Simulation summary

Formula  Symmetry  Theory  Result
Ni$_{2}$Sb$_{3}$Te  Pm, monoclinic  r2SCAN  unscreened Drude ħω_p 4.33 eV; lowest unscreened intraband plasma energy over electric-field directions 3.99 eV; energy of the lowest plasmon mode 17.28 eV; percentage of solar radiation absorbed by an opaque slab 41 %; daylight transmission at 10 nm thickness 15 %; bandwidth of hyperbolic dispersion 0.00 eV
Hf2TiPdN  P4/mmm  r2SCAN  unscreened Drude ħω_p 3.37 eV; energy of the lowest plasmon mode 13.45 eV; percentage of solar radiation absorbed by an opaque slab 49 %; daylight transmission at 10 nm thickness 25 %; bandwidth of hyperbolic dispersion 0.00 eV; ⟨ε$_{2}$^inter⟩ (800–2500 nm) 24
U$_{3}$Si$_{2}$C$_{2}$  I4/mmm, tetragonal  r2SCAN  unscreened Drude ħω_p 2.37 eV; lowest unscreened intraband plasma energy over electric-field directions 1.37 eV; energy of the lowest plasmon mode 16.55 eV; percentage of solar radiation absorbed by an opaque slab 46 %; daylight transmission at 10 nm thickness 21 %; bandwidth of hyperbolic dispersion 0.00 eV
LaRh$_{3}$Bi  Imma, orthorhombic  r2SCAN  unscreened Drude ħω_p 3.53 eV; lowest unscreened intraband plasma energy over electric-field directions 3.06 eV; energy of the lowest plasmon mode 11.90 eV; localised surface plasmon Q factor (−ε$_{1}$/ε$_{2}$) for 633 nm light 0.21; percentage of solar radiation absorbed by an opaque slab 40 %; daylight transmission at 10 nm thickness 24 %
SrMgIn$_{2}$Ga  I-4m2, tetragonal  r2SCAN  unscreened Drude ħω_p 4.34 eV; lowest unscreened intraband plasma energy over electric-field directions 3.00 eV; energy of the lowest plasmon mode 11.41 eV; localised surface plasmon Q factor (−ε$_{1}$/ε$_{2}$) for 633 nm light 0.07; percentage of solar radiation absorbed by an opaque slab 40 %; daylight transmission at 10 nm thickness 18 %
La$_{2}$Cu$_{2}$Sn  Cmmm, orthorhombic  r2SCAN  unscreened Drude ħω_p 3.65 eV; lowest unscreened intraband plasma energy over electric-field directions 2.96 eV; energy of the lowest plasmon mode 12.17 eV; percentage of solar radiation absorbed by an opaque slab 42 %; daylight transmission at 10 nm thickness 28 %; bandwidth of hyperbolic dispersion 0.00 eV
Ti$_{3}$GaN  P4/mbm, tetragonal  r2SCAN  unscreened Drude ħω_p 2.44 eV; lowest unscreened intraband plasma energy over electric-field directions 2.30 eV; energy of the lowest plasmon mode 16.24 eV; percentage of solar radiation absorbed by an opaque slab 47 %; daylight transmission at 10 nm thickness 23 %; bandwidth of hyperbolic dispersion 0.00 eV
CaC$_{6}$  R-3m, rhombohedral  r2SCAN  unscreened Drude ħω_p 6.05 eV; lowest unscreened intraband plasma energy over electric-field directions 3.38 eV; energy of the lowest plasmon mode 3.81 eV; optical transparency window width ΔE above the plasmon 0.00 eV; localised surface plasmon Q factor (−ε$_{1}$/ε$_{2}$) for 633 nm light 3.3; percentage of solar radiation absorbed by an opaque slab 29 %
WMoPt$_{3}$  C2/m, monoclinic  r2SCAN  unscreened Drude ħω_p 3.78 eV; lowest unscreened intraband plasma energy over electric-field directions 3.03 eV; energy of the lowest plasmon mode 13.24 eV; localised surface plasmon Q factor (−ε$_{1}$/ε$_{2}$) for 633 nm light 0.11; percentage of solar radiation absorbed by an opaque slab 34 %; daylight transmission at 10 nm thickness 13 %
Ba$_{3}$Pt$_{2}$Ga$_{2}$  Immm, orthorhombic  r2SCAN  unscreened Drude ħω_p 2.90 eV; lowest unscreened intraband plasma energy over electric-field directions 1.90 eV; energy of the lowest plasmon mode 8.94 eV; localised surface plasmon Q factor (−ε$_{1}$/ε$_{2}$) for 633 nm light 0.17; percentage of solar radiation absorbed by an opaque slab 49 %; daylight transmission at 10 nm thickness 38 %
TaNb2Ga2  P4/mbm  r2SCAN  unscreened Drude ħω_p 3.73 eV; lowest unscreened intraband plasma energy over electric-field directions 3.05 eV; energy of the lowest plasmon mode 19.29 eV; percentage of solar radiation absorbed by an opaque slab 46 %; daylight transmission at 10 nm thickness 25 %; bandwidth of hyperbolic dispersion 0.00 eV
MgAg$_{3}$Au$_{2}$  R32, rhombohedral  r2SCAN  unscreened Drude ħω_p 7.31 eV; localised surface plasmon Q factor (−ε$_{1}$/ε$_{2}$) for 633 nm light 2.7; percentage of solar radiation absorbed by an opaque slab 17 %; daylight transmission at 10 nm thickness 41 %; bandwidth of hyperbolic dispersion 0.00 eV; ⟨ε$_{2}$^inter⟩ (800–2500 nm) 35
Ti$_{2}$VAl  Cmcm, orthorhombic  r2SCAN  unscreened Drude ħω_p 2.11 eV; lowest unscreened intraband plasma energy over electric-field directions 1.99 eV; energy of the lowest plasmon mode 16.85 eV; percentage of solar radiation absorbed by an opaque slab 45 %; daylight transmission at 10 nm thickness 18 %; bandwidth of hyperbolic dispersion 0.00 eV
C15 PrNi$_{2}$  -  r2SCAN  unscreened Drude ħω_p 3.36 eV; energy of the lowest plasmon mode 12.60 eV; percentage of solar radiation absorbed by an opaque slab 37 %; daylight transmission at 10 nm thickness 15 %; ⟨ε$_{2}$^inter⟩ (800–2500 nm) 54
orthorhombic Al5 Ba1 Cu1 Ni1  #44  r2SCAN  unscreened Drude ħω_p 4.83 eV; lowest unscreened intraband plasma energy over electric-field directions 4.29 eV; energy of the lowest plasmon mode 12.61 eV; percentage of solar radiation absorbed by an opaque slab 41 %; daylight transmission at 10 nm thickness 19 %; bandwidth of hyperbolic dispersion 0.00 eV
Nb2V3Fe  P63/mmc  r2SCAN  unscreened Drude ħω_p 3.28 eV; lowest unscreened intraband plasma energy over electric-field directions 3.02 eV; energy of the lowest plasmon mode 9.98 eV; percentage of solar radiation absorbed by an opaque slab 38 %; daylight transmission at 10 nm thickness 13 %; bandwidth of hyperbolic dispersion 0.00 eV
V$_{2}$Ga$_{5}$  P4/mbm, tetragonal  r2SCAN  unscreened Drude ħω_p 1.70 eV; lowest unscreened intraband plasma energy over electric-field directions 1.19 eV; energy of the lowest plasmon mode 15.27 eV; percentage of solar radiation absorbed by an opaque slab 43 %; daylight transmission at 10 nm thickness 16 %; bandwidth of hyperbolic dispersion 0.00 eV
Sc$_{6}$As$_{2}$P$_{3}$Se  C2/m, monoclinic  r2SCAN  unscreened Drude ħω_p 3.41 eV; lowest unscreened intraband plasma energy over electric-field directions 3.31 eV; energy of the lowest plasmon mode 17.82 eV; percentage of solar radiation absorbed by an opaque slab 61 %; daylight transmission at 10 nm thickness 35 %; bandwidth of hyperbolic dispersion 0.00 eV
CaNbRh  P4/nmm, tetragonal  r²SCAN+rVV10  unscreened Drude ħω_p 3.35 eV; lowest unscreened intraband plasma energy over electric-field directions 2.32 eV; energy of the lowest plasmon mode 10.70 eV; percentage of solar radiation absorbed by an opaque slab 42 %; daylight transmission at 10 nm thickness 19 %; bandwidth of hyperbolic dispersion 0.00 eV
Mg$_{5}$GaSn$_{4}$  P4/mmm, tetragonal  r2SCAN  unscreened Drude ħω_p 9.35 eV; lowest unscreened intraband plasma energy over electric-field directions 6.56 eV; energy of the lowest plasmon mode 12.89 eV; localised surface plasmon Q factor (−ε$_{1}$/ε$_{2}$) for 633 nm light 0.58; percentage of solar radiation absorbed by an opaque slab 17 %; daylight transmission at 10 nm thickness 18 %
SrSc$_{2}$Pd$_{3}$  P4/mmm, tetragonal  r2SCAN  unscreened Drude ħω_p 5.19 eV; lowest unscreened intraband plasma energy over electric-field directions 4.50 eV; energy of the lowest plasmon mode 10.49 eV; localised surface plasmon Q factor (−ε$_{1}$/ε$_{2}$) for 633 nm light 0.66; percentage of solar radiation absorbed by an opaque slab 39 %; daylight transmission at 10 nm thickness 47 %
Ti$_{3}$Al$_{2}$O  P4$_{1}$32, cubic  r2SCAN  unscreened Drude ħω_p 1.62 eV; energy of the lowest plasmon mode 16.29 eV; percentage of solar radiation absorbed by an opaque slab 45 %; daylight transmission at 10 nm thickness 23 %; ⟨ε$_{2}$^inter⟩ (800–2500 nm) 37
TaP$_{2}$Se$_{6}$  R3, rhombohedral  r²SCAN+rVV10  unscreened Drude ħω_p 1.44 eV; lowest unscreened intraband plasma energy over electric-field directions 0.36 eV; energy of the lowest plasmon mode 18.97 eV; interband transition threshold 0.36 eV; percentage of solar radiation absorbed by an opaque slab 66 %; daylight transmission at 10 nm thickness 38 %
SrLaTe$_{2}$  P-3m1, trigonal  r²SCAN+rVV10  unscreened Drude ħω_p 2.62 eV; lowest unscreened intraband plasma energy over electric-field directions 0.45 eV; energy of the lowest plasmon mode 1.36 eV; optical transparency window width ΔE above the plasmon 0.00 eV; percentage of solar radiation absorbed by an opaque slab 67 %; daylight transmission at 10 nm thickness 81 %
Mg$_{2}$PtCu  Fm-3m, cubic  r2SCAN  unscreened Drude ħω_p 7.77 eV; energy of the lowest plasmon mode 14.65 eV; localised surface plasmon Q factor (−ε$_{1}$/ε$_{2}$) for 633 nm light 1.4; percentage of solar radiation absorbed by an opaque slab 21 %; daylight transmission at 10 nm thickness 32 %; ⟨ε$_{2}$^inter⟩ (800–2500 nm) 31
TiVMoCo  P4mm  r2SCAN  unscreened Drude ħω_p 3.50 eV; lowest unscreened intraband plasma energy over electric-field directions 2.77 eV; energy of the lowest plasmon mode 12.60 eV; localised surface plasmon Q factor (−ε$_{1}$/ε$_{2}$) for 633 nm light 0.10; percentage of solar radiation absorbed by an opaque slab 37 %; daylight transmission at 10 nm thickness 14 %
La$_{2}$PdGe$_{3}$  Fmmm, orthorhombic  r2SCAN  unscreened Drude ħω_p 2.52 eV; lowest unscreened intraband plasma energy over electric-field directions 2.34 eV; energy of the lowest plasmon mode 13.41 eV; percentage of solar radiation absorbed by an opaque slab 51 %; daylight transmission at 10 nm thickness 27 %; bandwidth of hyperbolic dispersion 0.00 eV
SrZn$_{2}$Al$_{6}$  P4/mmm, tetragonal  r2SCAN  unscreened Drude ħω_p 6.68 eV; lowest unscreened intraband plasma energy over electric-field directions 4.41 eV; energy of the lowest plasmon mode 13.71 eV; localised surface plasmon Q factor (−ε$_{1}$/ε$_{2}$) for 633 nm light 0.48; percentage of solar radiation absorbed by an opaque slab 23 %; daylight transmission at 10 nm thickness 9 %
Sr$_{2}$Sb$_{2}$Te  I4/mmm, tetragonal  r²SCAN+rVV10  unscreened Drude ħω_p 5.17 eV; lowest unscreened intraband plasma energy over electric-field directions 0.39 eV; energy of the lowest plasmon mode 12.92 eV; localised surface plasmon Q factor (−ε$_{1}$/ε$_{2}$) for 633 nm light 0.47; percentage of solar radiation absorbed by an opaque slab 45 %
Co$_{3}$Rh$_{2}$  C2/m, monoclinic  r2SCAN  unscreened Drude ħω_p 5.72 eV; lowest unscreened intraband plasma energy over electric-field directions 5.44 eV; energy of the lowest plasmon mode 23.36 eV; localised surface plasmon Q factor (−ε$_{1}$/ε$_{2}$) for 633 nm light 0.29; percentage of solar radiation absorbed by an opaque slab 30 %; daylight transmission at 10 nm thickness 14 %
Y3RuCu  Pmmn  r2SCAN  unscreened Drude ħω_p 2.90 eV; lowest unscreened intraband plasma energy over electric-field directions 2.60 eV; energy of the lowest plasmon mode 11.21 eV; localised surface plasmon Q factor (−ε$_{1}$/ε$_{2}$) for 633 nm light 0.01; percentage of solar radiation absorbed by an opaque slab 41 %; daylight transmission at 10 nm thickness 23 %
Zr$_{2}$PtCu  P2$_{1}$/m, monoclinic  r2SCAN  unscreened Drude ħω_p 2.99 eV; lowest unscreened intraband plasma energy over electric-field directions 2.73 eV; energy of the lowest plasmon mode 14.96 eV; localised surface plasmon Q factor (−ε$_{1}$/ε$_{2}$) for 633 nm light 0.26; percentage of solar radiation absorbed by an opaque slab 43 %; daylight transmission at 10 nm thickness 30 %